Simulation summary

With BEEF-vdW, we obtain for Ni9InSb2 in P-3m1 a density of states within about 0.4 eV of the Fermi level of 0.740 states/eV per atom and an energy of mixing from Ni3In and Ni3Sb in the Pm-3m structure of -28.35 meV/atom. With r2SCAN meta-GGA, we obtain for a neutral missing Au atom in AuSc4Se3 in P2/c, no. 13 (32-atom cell) a density of states within about 0.4 eV of the Fermi level of 0.558 states/eV per atom. With r2SCAN+D3(BJ)-ATM, we obtain for In2AuCa3 in P4/mmm, no. 123 a density of states within about 0.4 eV of the Fermi level of 0.478 states/eV per atom. With WC, we obtain for a neutral missing Ba atom in BiBa4P in P4/mmm, no. 123 (24-atom cell) a density of states within about 0.4 eV of the Fermi level of 0.876 states/eV per atom. Calculations on ordered Zr0.5Ti0.5Se1.5Te0.5 in P3m1, no. 156 with r2SCAN+D3(BJ) (remark: doubtful) yield a density of states within about 0.4 eV of the Fermi level of 0.245 states/eV per atom. With LDA (VWN), we obtain for In replacing Ti (6-fold site) in NiTi2 in Fd-3m, no. 227 (1 in 16) a density of states within about 0.4 eV of the Fermi level of 1.406 states/eV per atom. With r2SCAN meta-GGA, we obtain for Hg3Cd3Se5Te in C2/m, no. 12 (on the lattice of Zn3Hg3Se5Te) a density of states within about 0.4 eV of the Fermi level of 0.295 states/eV per atom. Calculations on Pb replacing Al (site 1 of 2) in D022 Al3V in I4/mmm, no. 139 (1 in 27) with DFT (PBEsol) yield a density of states within about 0.4 eV of the Fermi level of 0.357 states/eV per atom. Calculations on Ta6NiPt3 in Amm2 with OFR2 yield a density of states within about 0.4 eV of the Fermi level of 0.789 states/eV per atom. With DFT (PBEsol), we obtain for Sn4Rh in P3121, no. 152 (+1% biaxial strain in the (11-20) plane) a density of states within about 0.4 eV of the Fermi level of 0.342 states/eV per atom, an energy relative to the unstrained cell of 1.963 meV/atom and a mean in-plane stress, positive in tension of 1.363 GPa. With r2SCAN+SOC, we obtain for a neutral Ba vacancy (5-fold site) in Ba2S in P4/nmm (24-atom cell) a density of states within about 0.4 eV of the Fermi level of 0.647 states/eV per atom. Calculations on neutral Cu on the Ta site (next to 8 Al and 4 Cu) in Al5CuTa2 in P4/mmm, no. 123 (32-atom cell) with HSE06 hybrid DFT yield a density of states within about 0.4 eV of the Fermi level of 0.282 states/eV per atom. Calculations on a neutral Ni-on-Sb antisite (next to 3 Ni and 1 Sb) in Ni3AuSb8 in R-3 (48-atom cell) with DFT (PBEsol) yield a density of states within about 0.4 eV of the Fermi level of 0.452 states/eV per atom. Calculations on Sn2Pd13 in P-1, no. 2 with HSE06 hybrid DFT yield a density of states within about 0.4 eV of the Fermi level of 0.627 states/eV per atom. Calculations on Cl substituting for Se (next to 3 W) in TaWS2Se2 in R3m (1 in 8) with rVV10 (remark: doubtful: the average over energy may be far from the value at the Fermi level itself, and can even change the other way) yield a density of states within about 0.4 eV of the Fermi level of 0.456 states/eV per atom. Calculations on Sc replacing Ca in Pt3RhCa2Si4 in C222, no. 21 (1 in 6) with HSEsol yield a density of states within about 0.4 eV of the Fermi level of 0.271 states/eV per atom. Calculations on Cd substituting for In in Pd2InGa in P4/mmm (1 in 8) with v2-sregTM yield a density of states within about 0.4 eV of the Fermi level of 0.343 states/eV per atom. Calculations on MgAu6In in P-6m2 with optB88-vdW (remark: doubtful) yield a density of states within about 0.4 eV of the Fermi level of 0.342 states/eV per atom. Calculations on Ni3Cr3Ca2SrP6 in F222, no. 22 (at 9 GPa) with M06-SX yield a density of states within about 0.4 eV of the Fermi level of 0.237 states/eV per atom. Calculations on a neutral La self-interstitial in Ir4La8Ba in P-1, no. 2 (26-atom cell) with DFT (PBEsol) yield a density of states within about 0.4 eV of the Fermi level of 1.023 states/eV per atom. Calculations on AlNi2SiGe2 in P1, no. 1 with r2SCAN meta-GGA yield a density of states within about 0.4 eV of the Fermi level of 0.225 states/eV per atom. Calculations on Sn3ZrSe6Te2 in P3m1, no. 156 with SCAN yield a density of states within about 0.4 eV of the Fermi level of 0.212 states/eV per atom. With DFT (PBEsol), we obtain for Ni7FeB4 in Cmm2, no. 35 a density of states within about 0.4 eV of the Fermi level of 0.704 states/eV per atom, a spin polarisation near the Fermi level of -10.88 %, a shear modulus (Hill average) of 115.5 GPa, a Young's modulus (Hill average) of 303.9 GPa, a largest spin moment on one atom of 1.630 μB and a Poisson's ratio (Hill average) of 0.316. Calculations on MnPd2 in Pnma, no. 62 with r2SCAN meta-GGA (remark: not the ground state) yield a density of states within about 0.4 eV of the Fermi level of 0.399 states/eV per atom, a spin polarisation near the Fermi level of -12.43 % and a largest spin moment on one atom of 4.105 μB. As measured, it has an ordered moment of 4 μB (orthorhombic, powder, for Mn, sample with 32 at% Mn, neutron diffraction).